Compound  Symmetry  Case  Functional  Remark  Result
ordered Mg0.25Cd0.75S0.25Se0.75  Cm, no. 8  (010) facet, thickness t = 8.5 Å  PBEsol  -  specific surface energy 0.35 J m⁻²
K3Ge(OH)S3·H2O  P-1, no. 2  point defect V(S), 2i site at (0.23, 0.27, 0.91), in equilibrium with the host's decomposition products  r2SCAN with HSE06 band edges  further charges may be stable  formation energy (charge +2, Fermi level at VBM) -1.81 eV; formation energy (charge +1, Fermi level at VBM) 0.32 eV; formation energy (charge 0, Fermi level at VBM) 1.68 eV
Cs2LiIrBr6  P-3m1, no. 164  -  r2SCAN+rVV10  -  Cs 5p orbital occupancy per atom 6.0; centre of gravity of the occupied Cs 5p states with respect to the top of the valence band -7.53 eV; Ir 5d orbital occupancy per atom 7.6; centre of gravity of the occupied Ir 5d states with respect to the top of the valence band -2.09 eV; Br 4p orbital occupancy per atom 5.5; centre of gravity of the occupied Br 4p states with respect to the top of the valence band -2.49 eV
SrNi2P2  I4/mmm, no. 139  -  r2SCAN  -  mean density of states in a window of roughly ±0.2 eV centred on EF 0.595 states/eV per atom; Drude plasma energy ħω_p averaged over directions 4.934 eV; ab-plane unscreened plasma frequency 5.611 eV; ωp ∥ c 3.173 eV; mean ρ0 × λ over crystal directions 10.69 10⁻¹⁶ Ω m²; in-plane ρ0 × λ (⊥ c) 8.276 10⁻¹⁶ Ω m²